Compound	Symmetry	Method	Remark	Result
Y3Rh2AgIn3	P-62m	r2SCAN	-	energy above the ground-state hull 13 meV/atom; cohesive energy per atom 4.42 eV atom⁻¹; N(E_F) 0.64 per eV per atom; γ_bare 13.50 mJ/(mol K²); density 7.85 g/cm3
intermetallic Ca2Pt2Ga3Sn	Cm	r2SCAN	-	energy above the ground-state hull 8 meV/atom; cohesive energy per atom 4.25 eV atom⁻¹; N(E_F) 0.33 per eV per atom; γ_bare 6.16 mJ/(mol K²); density 8.31 g/cm3; SOC-corrected formation energy -0.828 eV atom⁻¹
L10 GaTi	-	PBEsol+DMFT at 600 K with a fixed double counting	-	minimum of the magnetic-ion character at the VBM and at the CBM (DMFT, 0 if gapless or if the gap is set by a wide band) 0.00 %; electronic heat capacity coefficient by DMFT 4.44 mJ/(mol K²)
Sr4Pd2Ag	Cm	r2SCAN	-	energy above the ground-state hull 29 meV/atom; cohesive energy per atom 3.05 eV atom⁻¹; N(E_F) 0.38 per eV per atom; γ_bare 6.37 mJ/(mol K²); density 4.88 g/cm3
LaMgAu4Zn2	R-3m	r2SCAN	-	energy above the ground-state hull 60 meV/atom; cohesive energy per atom 3.34 eV atom⁻¹; N(E_F) 0.40 per eV per atom; γ_bare 7.52 mJ/(mol K²); density 11.5 g/cm3; SOC-corrected formation energy -0.566 eV atom⁻¹
chromium tin fluoride CrSnF7	C222_1	PET-OMat, harmonic, on a structure that the potential relaxed and DFT didn't	-	MLIP ratio of the top to the bottom of the first phonon gap (1 if gapless) 1.04; zero-point vibrational energy (ZPVE) from a machine-learning interatomic potential 54.2 meV/atom; vibrational contribution to the entropy at T = 298 K (ML potential) 212.4 J/(mol K)
AuCu3-type In3Tm	-	r2SCAN	-	energy above the ground-state hull 0.0 meV/atom; N(E_F) 0.48 per eV per atom; γ_bare 4.52 mJ/(mol K²); density 8.91 g/cm3
silver tantalum telluride Ag3TaTe4	P-43m	r2SCAN, harmonic, at constant volume	-	harmonic heat capacity C_V at 298 K (r2SCAN) 193.6 J/(mol K)
intermetallic Y4Ru3	I-43m	r2SCAN	-	energy above the ground-state hull 1 meV/atom; cohesive energy per atom 5.38 eV atom⁻¹; N(E_F) 0.48 per eV per atom; γ_bare 7.91 mJ/(mol K²); density 7.18 g/cm3
intermetallic Au6Zn2In	C2/m	r2SCAN	-	energy above the ground-state hull 32 meV/atom; cohesive energy per atom 3.03 eV atom⁻¹; N(E_F) 0.27 per eV per atom; γ_bare 5.85 mJ/(mol K²); density 15.01 g/cm3; SOC-corrected formation energy -0.158 eV atom⁻¹
CaYMg4	F-43m	r2SCAN	-	energy above the ground-state hull 14 meV/atom; cohesive energy per atom 2.28 eV atom⁻¹; N(E_F) 0.62 per eV per atom; γ_bare 8.82 mJ/(mol K²); density 2.32 g/cm3
amorphous ZnGeWOx (Zn:Ge:W = 54:26:20)	-	r2SCAN+rVV10	a learned potential made the glass	S_vib(300 K) 2.65 k_B per atom; zero-point vibrational energy (ZPVE) 69.2 meV/atom